Computed values

EAM (force field) gives Mo4MgAl19 [C2] (far pair) a binding energy Eb of the defect pair (negative for attraction) of 0.003 eV. r2SCAN+rVV10 predicts that ZnIn5As5Sb [C2] (close pair) (remark: doubtful: the reference from which the result counts may be unsound) has a binding energy Eb of the defect pair (negative for attraction) of 0.010 eV. SOGGA predicts that La3Rh18Ga2Si10 [C2] (middle pair) (remark: doubtful: it includes the strain energy of another functional's geometry) has a binding energy Eb of the defect pair (negative for attraction) of 0.004 eV. LDA gives Mg2Cd4Hg2AsTe7 [P1] (middle pair) (remark: doubtful: it includes the strain energy of another functional's geometry) a binding energy Eb of the defect pair (negative for attraction) of -0.013 eV.